Simulation summary

WC run on LaSc2Ga4 [Immm], (100) surface, 10.2 Å film finished: calculated VBM–CBM gap = 0.00 eV
HSE06 hybrid DFT run on TlAgMn2Br8 [P-3, trigonal] finished: largest absolute integrated magnetization in any Mn atomic sphere = 4.29 μB, largest absolute integrated magnetization in any Ag atomic sphere = 0.38 μB, largest absolute integrated magnetization in any Br atomic sphere = 0.13 μB
r2SCAN meta-GGA run on Mg5In4Ga2 [Pbam] finished: partial DOS of In 5s states at EF per eV and In atom = 0.094, partial DOS of In 5p states at EF per eV and In atom = 0.37, partial DOS of Ga 4s states at EF per eV and Ga atom = 0.060, partial DOS of Ga 4p states at EF per eV and Ga atom = 0.41
r2SCAN+rVV10 shifted to the HSE06 gap run on C26H18Cl2N2Pd [P-1, triclinic] finished: 589 nm refractive index along an indicatrix axis inclined at 37° to a = 1.69, n(589 nm) at 25° from the b axis = 2.19, refractive index at 32° from [001] at a wavelength of 589 nm = 2.49
r2SCAN+rVV10 run on GeP (germanium monophosphide) [R-3m, rhombohedral] finished: interband transition threshold = 1.88 eV, solar absorptance of an opaque sample = 66 %, T_lum (film thickness 10 nm) = 47 %, spectral width of the indefinite-permittivity range = 0.00 eV, absorptive part ε2 of the interband dielectric function averaged from 800 to 2500 nm = 0.03
r2SCAN meta-GGA run on Ca2CoIr3 [R-3m] finished: ρλ along the worst axis = 16.0 ×10⁻¹⁶ Ω m², spin polarization P of the electric current = 5 %
r2SCAN+rVV10 run on C28H34N8O4Se2 [P-1, triclinic] finished: E_form = -0.17 eV/atom
HSE06 + SOC run on Mg2Al2Se5 [P-3m1], holes finished: Seebeck coefficient at 600 K and a carrier concentration of 1e+18 cm⁻³ = 568 μV/K, Seebeck coefficient at 600 K and a carrier concentration of 1e+19 cm⁻³ = 372 μV/K, Seebeck coefficient at 600 K and a carrier concentration of 1e+20 cm⁻³ = 197 μV/K, Seebeck coefficient at 600 K and a carrier concentration of 1e+21 cm⁻³ = 102 μV/K